Simulation summary

Q: What does r2SCAN give for tetragonal Na<sub>2</sub>Mg<sub>5</sub>Cu<sub>4</sub> (#139)?
A: The highest zone-centre vibrational wavenumber excluding the longitudinal-optical (LO) shift is 286 cm⁻¹, the wavenumber of the softest optical phonon is 46 cm⁻¹ and the ν(Na) for oscillation in unison with its own images is 85 cm⁻¹.

Task: estimate the r2SCAN result for V2H (C222).
Answer: highest zone-centre vibrational wavenumber excluding the longitudinal-optical (LO) shift 1547 cm⁻¹, wavenumber of the softest optical phonon 214 cm⁻¹ and ν(H) for oscillation in unison with its own images 1340 cm⁻¹